At the PBE+D3 level, cuprite-type disilver oxide (space group Pn-3m) (remark: doubtful) shows a cell volume of 110.6 Å³ and a number of formula units Z of 2. At the Stillinger-Weber (force field) level, HgTe (mercury(II) telluride) (space group P42/mnm) shows a unit cell volume of 290.8 Å³ and a number of atoms in the cell of 8.